Computed values

formula; symmetry; method; remark; magnetic moment [μB/formula unit]
ZrCoNiSi2 (zirconium cobalt nickel silicide); I-4m2, tetragonal; AM05; -; 0.19
CaICl; P-3m1, trigonal; r²SCAN; -; 0.00
AgCN; R3m, rhombohedral; r²SCAN+rVV10; -; 0.00
GdSnSbO6; P312; r²SCAN; the magnetic order is undecided; 7.00
TiMn2O6; P-31m; r²SCAN; not the ground state; 6.00
ThAu2Si2; I4/mmm; r²SCAN; -; 0.00
intermetallic Ta5VPt2; P-4m2, tetragonal; r²SCAN; -; 0.95
Na3Cr3Ti2O10 (sodium chromium titanium oxide); Cm, monoclinic; r²SCAN+U; -; 0.00